{"compound": "TiO₂(101) (I4₁/amd)/cubic Si(111) heterojunction, fit 2", "method": "r2SCAN+rVV10 with HSE06 band edges", "barrier height for holes going from TiO₂ to Si [eV]": -2.80, "barrier height for electrons going from Si to TiO₂ [eV]": -0.321, "measured": "the interface of Si with TiO2 (amorphous): conduction band offset = 0.1 eV (TiO2's edge is the higher, film); the interface of Si with TiO2 (anatase): valence band offset = 1 eV (Si's edge is the higher, film, amorphous interfacial layer present, temperature-dependent leakage current)"}
{"compound": "CaGa2O4", "space_group": "Pna21", "method": "r2SCAN", "energy offset between the first and second valence bands [eV]": 0.00}
{"compound": "copper aluminum molybdenum oxide (CuAlMo₂O₈)", "space_group": "P1̄, No. 2", "method": "r2SCAN", "G-modulus [GPa]": 18, "E [GPa]": 43}
{"compound": "calcium gallium silicide (CaGaSi)", "space_group": "I4₁md, No. 109", "method": "r2SCAN", "free-carrier plasma frequency [eV]": 4.41, "Fermi velocity v_F (rms) [×10⁵ m/s]": 6.79, "resistivity–mean free path product (ρλ) [×10⁻¹⁶ Ω m²]": 17.6, "ω_p,min [eV]": 4.27, "ω_p,max [eV]": 4.48, "ρλ product along the best axis [×10⁻¹⁶ Ω m²]": 17.2}
{"compound": "Ag2SO3", "space_group": "P21/c", "system": "Cl on O's site, site 4e at 0.31 0.69 0.47, in the growth that favours it most", "method": "r2SCAN with HSE06 band edges", "remark": "further charges may be stable", "energy of defect formation with the Fermi level at the gap centre [eV]": 1.60}
{"compound": "lithium yttrium uranium sulfide (Li₄Y₃US₈)", "space_group": "R3̄m, No. 166", "method": "HSE06", "calculated E_g [eV]": 0.59}
{"compound": "intermetallic HfPdZnIn", "space_group": "F4̄3m, No. 216", "method": "r2SCAN", "R at λ = 450 nm [%]": 41, "R at λ = 550 nm [%]": 45, "R at λ = 633 nm [%]": 51, "R at λ = 650 nm [%]": 51}
{"compound": "intermetallic TiTaRe₂ (011̄5) surface", "space_group": "R3̄m, No. 166", "method": "PBEsol", "surface energy per unit area [J/m^2]": 3.52}
{"compound": "film of Cu(001) on C-terminated WC(0001)", "method": "r2SCAN+rVV10", "ideal work of separation [J/m^2]": 4.81, "adhesion energy W_ad (capped at twice the metal's surface energy) [J/m^2]": 4.04, "equilibrium contact angle [°]": 0, "interface distance d_int [Å]": 1.34, "measured": "Cu on WC: work of adhesion = 2.5 J/m² (1373 K, liquid metal, nonreactive, contact angle)"}
{"compound": "Sc₈GeP₃Se₄", "space_group": "R3̄m, No. 166", "method": "r2SCAN", "G-modulus [GPa]": 62.2, "E [GPa]": 152, "Poisson coefficient": 0.22, "theoretical density [g/cm3]": 4.39, "B [GPa]": 90.7, "universal elastic anisotropy index": 0.34}
{"compound": "strontium calcium copper germanide (SrCaCu₂Ge₂)", "space_group": "P3̄m1, No. 164", "method": "r2SCAN", "mean Bader charge on strontium atoms [e]": 1.39, "mean Bader charge on calcium atoms [e]": 1.43, "mean Bader charge on copper atoms [e]": -0.44, "mean Bader charge on germanium atoms [e]": -0.96}
{"compound": "titanium rhenium arsenide (TiReAs₂)", "space_group": "Pmc2₁, No. 26", "method": "PBEsol", "formation energy from the elements [eV atom⁻¹]": -0.46}